Calculations on Al3Ir2Pt in P4/mmm, no. 123 with HSE12 yield a DOS within ~0.2 eV of EF of 0.137 states/eV per atom. Calculations on YZnGa in P63mc (at 4 GPa) with r2SCAN+SOC yield a DOS within ~0.2 eV of EF of 0.131 states/eV per atom. Calculations on Sb2Sc3Te in P-3m1, no. 164 (lattice fixed to that of Y3Sb2Te) with OFR2 yield a DOS within ~0.2 eV of EF of 0.466 states/eV per atom. Calculations on F6PbW in P312, no. 149 with DFT-r2SCAN yield a DOS within ~0.2 eV of EF of 1.751 states/eV per atom. Calculations on the (001) facet of Ag5Au6Cu in Immm, no. 71 (12.1 Å slab) with DFT-r2SCAN (remark: doubtful) yield a DOS within ~0.2 eV of EF of 0.286 states/eV per atom. With DFT-HSE06, we obtain for AtC2Ca2 in C2/c, no. 15 a DOS within ~0.2 eV of EF of 0.413 states/eV per atom. Calculations on PdPt2Zn3Zr3 in P-62m, no. 189 with HISS yield a DOS within ~0.2 eV of EF of 0.492 states/eV per atom. With TM, we obtain for BPt3Sr in P4mm, no. 99 a DOS within ~0.2 eV of EF of 0.357 states/eV per atom.